DFT results

Calculations on the (11-1) surface of FeRuO4 (P21/c) (ending in 0.25 O (out of O) over O) with r2SCAN meta-GGA yield a vacuum work function of 6.62 eV. With PET-MAD-S 1.6 (machine-learned potential), we obtain for Ti5Mo3 (P4/mmm) a minimum optical phonon frequency ω<sub>min</sub> at the Γ point (imaginary modes negative) of 48.30 cm⁻¹. Calculations on hexagonal BaPd<sub>6</sub>Sn<sub>4</sub> (P-6m2) with r2SCAN meta-GGA yield a mean Ba Bader volume of 24.8 Å³, a mean Pd Bader volume of 19.8 Å³ and a mean Sn Bader volume of 19.5 Å³. With r2SCAN meta-GGA, we obtain for orthorhombic SrAg<sub>2</sub>ZnAl (Imm2) a DOS at the Fermi level of 0.38 per eV per atom. Calculations on a H interstitial in tetragonal AgCd<sub>2</sub>AlTe<sub>4</sub> (I-42m) (defect formation energy minimized over growth conditions) with r2SCAN+rVV10 with HSE06 band edges yield a formation energy at the VBM for charge state +1 of 0.95 eV and a formation energy at the VBM for charge state -1 of 2.81 eV. With r2SCAN meta-GGA, we obtain for the 193Ir Mössbauer spectrum of tetragonal TiMnCo<sub>2</sub>Ir<sub>2</sub>Ga<sub>2</sub> (P-4m2) a δ(Ir) relative to metallic Ir of 0.50 mm/s. Calculations on interstitial C in Bi3O2S3 (I4/mmm) with a hydrogen-like model (on r2SCAN+rVV10's band mass) (remark: a hydrogen-like estimate) yield an E<sub>C</sub> − E<sub>D</sub> of 0.00 eV. Calculations on CsZn4(BO3)3 (P2/c, #13) with r2SCAN meta-GGA yield an electron effective mass m* of 0.47 m₀. Calculations on As on N's site next to In on Ga's site in wurtzite GaN (P63mc) with HSE06 hybrid DFT yield an association energy (energy cost of separating the pair) for p-type limit, E<sub>F</sub> = E<sub>v</sub> of -0.15 eV, an association energy (energy cost of separating the pair) for E<sub>F</sub> = E<sub>v</sub> + E<sub>g</sub>/2 of -0.24 eV, an association energy (energy cost of separating the pair) for n-type limit, E<sub>F</sub> = E<sub>c</sub> of -0.24 eV and an association energy (energy cost of separating the pair) for neutral defects of -0.24 eV. With r2SCAN meta-GGA, we obtain for the 121Sb Mössbauer spectrum of VSb4O12 (P1) a mean IS (vs. InSb) of 8.06 mm/s. With r2SCAN with HSE06 band edges, we obtain for Mg replacing Al in chalcopyrite CuAlSe<sub>2</sub> (defect formation energy minimized over growth conditions) a formation energy at the VBM for charge state 0 of 0.96 eV. With r2SCAN meta-GGA, we obtain for YRh6Ge3Si (P-6m2) a (ρλ)_max (worst transport axis) of 22.2 ×10⁻¹⁶ Ω m².